When zircon-type lutetium arsenate (LuAsO4) is calculated with PBEsol, the linear CTE α_avg (300 K) is 3.840 ppm/°C, the mode-averaged Grüneisen parameter at T = 300 K is 0.673, the C_p at 300 K is 111.90 J/(mol K) and the entropy S at T = 298.15 K is 120.60 J/(mol K).
We ran PBEsol+DMFT on TiTa (space group No. 47) (m/n superlattice, m = 1, n = 1) and found that its electronic specific-heat coefficient γ is 7.900 mJ/(mol K²).
We ran r2SCAN on NdOs4B4 (space group P42/n) (remark: 4f levels left out) and found that its energy above the hull (EAH) is 0.0 meV/atom, its density of states at the Fermi level is 0.71 per eV per atom, its bare Sommerfeld coefficient is 15.03 mJ/(mol K²), its volumetric mass density is 13.7 g/cm3 and its formation energy with SOC is -0.421 eV per atom.
When Zr₂TiHfO₂ (space group No. 1) (at 6 GPa) is calculated with PBEsol+DMFT, the electronic specific-heat coefficient γ is 4.692 mJ/(mol K²).
When GaRhGe (space group No. 216) is calculated with r2SCAN, the energy above the hull (EAH) is 121 meV/atom, the E_coh is 4.43 eV per atom, the density of states at the Fermi level is 0.55 per eV per atom, the bare Sommerfeld coefficient is 3.93 mJ/(mol K²) and the volumetric mass density is 8.07 g/cm3.
When La4Pt3Ag (space group Pmm2) is calculated with r2SCAN, the energy above the hull (EAH) is 16 meV/atom, the E_coh is 5.47 eV per atom, the density of states at the Fermi level is 0.79 per eV per atom, the bare Sommerfeld coefficient is 14.96 mJ/(mol K²), the volumetric mass density is 9.94 g/cm3 and the formation energy with SOC is -0.991 eV per atom.
When Sr2CoRuFe2Si4 (space group C222) is calculated with PBEsol+DMFT, the electronic specific-heat coefficient γ is 25.00 mJ/(mol K²).
We ran r2SCAN on Ga₂Ba₃GeSi (space group No. 44) and found that its energy above the hull (EAH) is 0.0 meV/atom, its E_coh is 3.52 eV per atom, its density of states at the Fermi level is 0.34 per eV per atom, its bare Sommerfeld coefficient is 5.60 mJ/(mol K²) and its volumetric mass density is 5.00 g/cm3.
When Co₂ZrP₂(112̄0) surface (space group No. 164) (7.3 Å thick) is calculated with PBEsol+DMFT, the electronic specific-heat coefficient γ is 13.125 mJ/(mol K²).
We ran r2SCAN+rVV10 on BiPt₂BaSb (space group No. 11) and found that its energy above the hull (EAH) is 21 meV/atom, its E_coh is 4.75 eV per atom, its density of states at the Fermi level is 0.53 per eV per atom, its bare Sommerfeld coefficient is 6.30 mJ/(mol K²), its volumetric mass density is 11.37 g/cm3 and its formation energy with SOC is -0.728 eV per atom.
When Ba8Bi4O3 (space group I4/mmm) is calculated with r2SCAN+rVV10, the energy above the hull (EAH) is 96 meV/atom, the E_coh is 4.22 eV per atom, the density of states at the Fermi level is 0.67 per eV per atom, the bare Sommerfeld coefficient is 23.9 mJ/(mol K²), the volumetric mass density is 6.27 g/cm3 and the formation energy with SOC is -1.814 eV per atom.
When Ga₂Au₈Cr (space group No. 12) is calculated with r2SCAN, the energy above the hull (EAH) is 48 meV/atom, the E_coh is 3.40 eV per atom, the density of states at the Fermi level is 0.28 per eV per atom, the bare Sommerfeld coefficient is 7.4 mJ/(mol K²), the volumetric mass density is 15.37 g/cm3 and the formation energy with SOC is -0.080 eV per atom.